DFT results

compound  symmetry  functional  remark  net moment per formula unit [μB]
Li6CaCl8  Fm-3m  r²SCAN+rVV10  -  0.00
europium(II,III) sulfide  I-43d  r2SCAN  -  19.00
Mg2PdB2  P-6m2  r2SCAN  -  0.00
Cr3Nb(PO4)6  R3  r²SCAN+U  -  5.00
Ac4Si2PO8Cl  P21/m  r²SCAN+rVV10  -  0.00
Cs3NiF5  P4/mbm  r2SCAN  another spin order may be lower  2.00
Mn5FeSn2  Amm2  r2SCAN  another spin order may be lower  14.22
Cu2ZnSiTe3S  P1  r²SCAN+rVV10  -  0.00
CsAgMnO3  Pbcm  r²SCAN+U  -  0.00
TiNbO4  I-4m2  PBE  -  0.68
RbTaMoSe4  Pmm2  r²SCAN+rVV10  -  0.00
Sr5Sn3  I4/mcm  r2SCAN  -  0.00